[r²SCAN] HfAuZn2 (P4/mmm): energy above hull = 109 meV/atom, cohesive energy = 3.44 eV/atom, states at Fermi level = 0.59 per eV per atom, unenhanced Sommerfeld coefficient = 5.60 mJ/(mol K²), density = 12.42 g/cm³, formation energy with spin-orbit coupling = -0.278 eV/atom
[r²SCAN] ScPd4In (C2/m, #12): energy above hull = 68 meV/atom, cohesive energy = 4.51 eV/atom, states at Fermi level = 0.35 per eV per atom, unenhanced Sommerfeld coefficient = 4.98 mJ/(mol K²), density = 9.86 g/cm³
[r²SCAN] Ba3Zn2NpO9 (P-3m1): energy above hull = 74 meV/atom, cohesive energy = 5.12 eV/atom, states at Fermi level = 0.13 per eV per atom, unenhanced Sommerfeld coefficient = 4.5 mJ/(mol K²), density = 7.19 g/cm³, formation energy with spin-orbit coupling = -2.550 eV/atom
[r²SCAN] YCoRh (Imma, #74): energy above hull = 93 meV/atom, cohesive energy = 5.25 eV/atom, states at Fermi level = 0.52 per eV per atom, unenhanced Sommerfeld coefficient = 3.66 mJ/(mol K²), density = 8.26 g/cm³
[r2SCAN+rVV10] PdAlTe4 (C2/m, #12): energy above hull = 59 meV/atom, cohesive energy = 3.37 eV/atom, states at Fermi level = 0.42 per eV per atom, unenhanced Sommerfeld coefficient = 6.00 mJ/(mol K²), density = 6.90 g/cm³, formation energy with spin-orbit coupling = -0.338 eV/atom
[r²SCAN] YCr2Fe2 (I4/mmm, #139): energy above hull = 318 meV/atom, cohesive energy = 3.78 eV/atom, states at Fermi level = 0.70 per eV per atom, unenhanced Sommerfeld coefficient = 8.20 mJ/(mol K²), density = 6.28 g/cm³
[r²SCAN] Zr4Co2Zn5 (P2/m, #10): energy above hull = 100 meV/atom, cohesive energy = 3.84 eV/atom, states at Fermi level = 0.62 per eV per atom, unenhanced Sommerfeld coefficient = 16.1 mJ/(mol K²), density = 7.17 g/cm³
[r²SCAN] NbRuSi (Ima2, #46): energy above hull = 20 meV/atom, cohesive energy = 6.51 eV/atom, states at Fermi level = 0.63 per eV per atom, unenhanced Sommerfeld coefficient = 4.47 mJ/(mol K²), density = 8.40 g/cm³